Crystal & Theory & Remark & Result \\
\hline
hexagonal CuAlO$_{2}$(10$\bar{1}$0) with a tetragonal PrOI(001) overlayer & r2SCAN+rVV10 & - & interfacial work of separation 0.268 J m⁻²; shortest distance across the interface 3.30 Å; interface dipole -0.182 eV \\
rhombohedral ZnPdF$_{6}$(12$\bar{3}$2) with a β-Lu$_{2}$Si$_{2}$O$_{7}$(010) overlayer & r2SCAN+rVV10 & - & interfacial work of separation 1.54 J m⁻²; shortest distance across the interface 1.92 Å; interface dipole -2.18 eV \\
tetragonal BaAl$_{2}$Te$_{4}$(100) with a tetragonal Nb$_{5}$Se$_{4}$(110) overlayer & r2SCAN+rVV10 & this method failed a lab check: work of separation & interfacial work of separation 0.43 J m⁻² \\
tetragonal Cu$_{2}$CdSnS$_{4}$(001) with a β-In$_{2}$S$_{3}$(001) overlayer & r2SCAN+rVV10 & - & interfacial work of separation 0.61 J m⁻²; shortest distance across the interface 2.40 Å; interface dipole 0.20 eV \\
cubic LaZn(111) with a fcc Ag(111) overlayer & r2SCAN+rVV10 & - & interfacial work of separation 2.04 J m⁻²; shortest distance across the interface 2.56 Å; contact potential difference Φ(Ag) − Φ(LaZn) 1.02 eV \\
Fm-3m GeTe(100) on F-43m GaP(110) & r2SCAN+rVV10 & - & interfacial work of separation 0.69 J m⁻²; shortest distance across the interface 2.42 Å; interface dipole -0.41 eV \\
tetragonal Bi$_{2}$O$_{2}$Se(112) with a tetragonal BaAl$_{2}$Te$_{4}$(100) overlayer & r2SCAN+rVV10 & - & interfacial work of separation 0.25 J m⁻²; shortest distance across the interface 3.14 Å; interface dipole 0.28 eV \\
cubic AgBr(100) with a tetragonal TiAl(110) overlayer & r2SCAN+rVV10 & this method failed a lab check: work of separation & interfacial work of separation 1.57 J m⁻² \\
Pmc2_1 AlInN2(010) [wurtzite (10-10)] deposited on P6_3/mmc BaNiO3(10-10) & r2SCAN+rVV10 & - & interfacial work of separation 1.45 J m⁻²; shortest distance across the interface 2.27 Å; interface dipole 2.39 eV \\
hexagonal ZnS(0001)A [4H polytype] with a cubic GaP(111)B overlayer & r2SCAN+rVV10 & - & interfacial work of separation 2.61 J m⁻²; shortest distance across the interface 2.34 Å; interface dipole -0.56 eV \\
tetragonal Mn$_{2}$Au(001) with an orthorhombic ZrSi(010) overlayer & r2SCAN+rVV10 & - & interfacial work of separation 2.70 J m⁻²; shortest distance across the interface 2.28 Å; contact potential difference Φ(ZrSi) − Φ(Mn$_{2}$Au) 0.52 eV \\
half-Heusler YPtSb(110) with a cubic PtAl(110) overlayer & r2SCAN+rVV10 & this method failed a lab check: work of separation & interfacial work of separation 2.67 J m⁻² \\
Sb(0001) on AlF3(11−20) (rhombohedral trifluoride structure) & r2SCAN+rVV10 & this method failed a lab check: a work of adhesion's change between two substrates & interfacial work of separation 0.210 J m⁻²; interfacial work of adhesion (bounded above by 2γ of the metal) 0.214 J m⁻²; wetting angle θ 107 deg \\
trigonal ThCu$_{2}$P$_{2}$(0001) with a cubic ScPt(111) overlayer & r2SCAN+rVV10 & this method failed a lab check: work of separation & interfacial work of separation 2.00 J m⁻² \\
R-3 YI3(0001) on R-3m UO2F2(0001) & r2SCAN+rVV10 & - & interfacial work of separation 0.18 J m⁻²; shortest distance across the interface 3.61 Å; interface dipole -0.13 eV \\
orthorhombic MoO$_{3}$(100) with a FeB-type ZrGe(001) overlayer & r2SCAN+rVV10 & this method failed a lab check: work of separation & interfacial work of separation 1.64 J m⁻² \\
monoclinic AsS$_{2}$(100) with a hexagonal Ru(10$\bar{1}$1) overlayer & r2SCAN+rVV10 & this method failed a lab check: work of separation & interfacial work of separation 3.42 J m⁻² \\
cubic CdS(110) with an α2-Ti$_{3}$Al(20$\bar{2}$1) overlayer & r2SCAN+rVV10 & this method failed a lab check: work of separation & interfacial work of separation 2.25 J m⁻² \\
P4/mmm TiAlN2(001) [rock salt (100)] on I4/mmm Ca4Sb2O(001) & r2SCAN+rVV10 & this method failed a lab check: work of separation & interfacial work of separation 0.85 J m⁻² \\
rock-salt ThSe(100) with a cubic SrMg(100) overlayer & r2SCAN+rVV10 & - & interfacial work of separation 0.98 J m⁻²; shortest distance across the interface 3.04 Å; contact potential difference Φ(SrMg) − Φ(ThSe) 0.11 eV \\
tetragonal ZnCN$_{2}$(110) with an orthorhombic Y$_{3}$TaO$_{7}$(110) overlayer & r2SCAN+rVV10 & - & interfacial work of separation 1.08 J m⁻²; shortest distance across the interface 1.92 Å; interface dipole -1.12 eV \\
aragonite-type LaBO$_{3}$(011) with a trigonal Sb$_{2}$Te(0001) overlayer & r2SCAN+rVV10 & this method failed a lab check: work of separation & interfacial work of separation 0.31 J m⁻² \\
trigonal Ni$_{2}$In$_{3}$(0001) with a fcc Co(111) overlayer & r2SCAN+rVV10 & - & interfacial work of separation 2.59 J m⁻²; shortest distance across the interface 2.59 Å; contact potential difference Φ(Co) − Φ(Ni$_{2}$In$_{3}$) 0.75 eV \\
F-43m ScNiBi(110) on I-42d CuAlTe2(110) & r2SCAN+rVV10 & - & interfacial work of separation 1.71 J m⁻²; shortest distance across the interface 2.45 Å; interface dipole -0.280 eV \\
trigonal CaCd$_{2}$As$_{2}$(0001) with a hexagonal ScB$_{2}$(10$\bar{1}$1) overlayer & r2SCAN+rVV10 & this method failed a lab check: work of separation & interfacial work of separation 1.43 J m⁻² \\
tetragonal TlInSe$_{2}$(100) with an α-Mg$_{3}$Sb$_{2}$(10$\bar{1}$1) overlayer & r2SCAN+rVV10 & - & interfacial work of separation 0.409 J m⁻²; shortest distance across the interface 2.65 Å; interface dipole -0.733 eV \\
cubic NaCl(100) with a cubic SrTiO$_{3}$(100) overlayer & r2SCAN+rVV10 & - & interfacial work of separation 1.10 J m⁻²; shortest distance across the interface 2.52 Å; interface dipole -0.277 eV \\
Fm-3m TiC(100) on P-4m2 Ga2AsP(100) [zincblende (110)], fit 3 & r2SCAN+rVV10 & this method failed a lab check: work of separation & interfacial work of separation 1.21 J m⁻² \\
cubic BP(110) with a Th3P4-type Th$_{3}$Sb$_{4}$(110) overlayer & r2SCAN+rVV10 & - & interfacial work of separation 1.60 J m⁻²; shortest distance across the interface 2.32 Å; interface dipole -1.17 eV \\
Re(0001) on N-ended Ta2N(11−21) (ε-Fe2N structure) & r2SCAN+rVV10 & - & interfacial work of separation 3.61 J m⁻²; interfacial work of adhesion (bounded above by 2γ of the metal) 3.61 J m⁻²; wetting angle θ 82.8 deg; equilibrium interface separation d$_{eq}$ 1.39 Å \\
tetragonal ScVO$_{4}$(110) with a tetragonal TeO$_{2}$(101) overlayer & r2SCAN+rVV10 & - & interfacial work of separation 0.473 J m⁻²; shortest distance across the interface 2.06 Å; interface dipole -0.607 eV \\
orthorhombic GeAsSe(001) with an orthorhombic Ca$_{2}$SiO$_{4}$(100) overlayer & r2SCAN+rVV10 & - & interfacial work of separation 0.342 J m⁻²; shortest distance across the interface 2.97 Å; interface dipole -0.604 eV \\